{"compound": "chalcopyrite silver gallium telluride", "method": "PBE", "formation energy [eV per atom]": -0.29, "measured": "formation enthalpy = -140.2 kJ/mol"}
{"compound": "Bi2CNi4", "space_group": "I4/mmm, tetragonal", "method": "r2SCAN", "formation energy [eV per atom]": 0.14}
{"compound": "Co8InSc3", "space_group": "P3m1, trigonal", "method": "r2SCAN", "formation energy [eV per atom]": -0.23}
{"compound": "Al3As5Ga4Sb2", "space_group": "Imm2, orthorhombic", "method": "PET-OMAD-S (machine-learned potential)", "formation energy [eV per atom]": -0.28}